DFT results

Task: estimate the DFT-PBEsol result for tetragonal Br3 K2 Na1 in I4/mmm, tetragonal.
Answer: elastic constant C13 5.75 GPa, elastic constant C33 39.05 GPa, elastic constant C44 5.83 GPa, Poisson's ratio (Hill average) 0.273, longitudinal speed of sound in a polycrystal 3.123 km/s and transverse speed of sound in a polycrystal 1.746 km/s